Formula; Space group; Theory; Result
barium manganese germanide BaMnGe; P4/nmm, No. 129; r2SCAN; "percentage lattice strain Δa/a at 1% volume dilatation 0.16; percentage change in lattice constant c for a volume change of 1% 0.67"
titanium telluride Ti5Te4; I4/m, No. 87; r2SCAN; "percentage lattice strain Δa/a at 1% volume dilatation 0.23; percentage change in lattice constant c for a volume change of 1% 0.54"
strontium cobalt tungstate; P21/c, No. 14; r2SCAN+U; "percentage lattice strain Δa/a at 1% volume dilatation 0.30; Δb/b (%) per 1% ΔV/V 0.36; percentage change in lattice constant c for a volume change of 1% 0.32"
barium palladium sulfide BaPd2S4; P21/m, No. 11; r2SCAN; "percentage lattice strain Δa/a at 1% volume dilatation 0.23; Δb/b (%) per 1% ΔV/V 0.29; percentage change in lattice constant c for a volume change of 1% 0.37"